Calculated properties

compound; space group; system; theory; remark; result
alpha-Al2O3; -; Cu(i) defect; HSE06; the host may rearrange around Cu_i(-1); "metastable transition level above valence band (0/-1) 6.76 eV; metastable transition level below conduction band (0/-1) 1.34 eV"
wurtzite GaN; P63mc; P on N's site next to interstitial Ga; r²SCAN; -; "metastable transition level above valence band (+3/+2) 1.45 eV; metastable transition level above valence band (+2/+1) 1.33 eV"
monoclinic HfO2; -; La(Hf)–La(Hf) complex; r²SCAN; the host may rearrange around La_Hf–La_Hf(0); metastable transition level above valence band (0/-1) 0.51 eV
A-type La2O3; -; v(O)–H(i) complex; r²SCAN; the atom fills the vacancy; "metastable transition level above valence band (+2/+1) 0.36 eV; metastable transition level above valence band (+1/0) 4.04 eV; metastable transition level above valence band (0/-1) 4.05 eV"
ordered Hf0.5Zr0.5O2; Pc; W(Hf)–Y(Hf) complex, an ordered alloy; r²SCAN; some electrons of W_Hf–Y_Hf(-4) may be the host's own; metastable transition level above valence band (-3/-4) 4.13 eV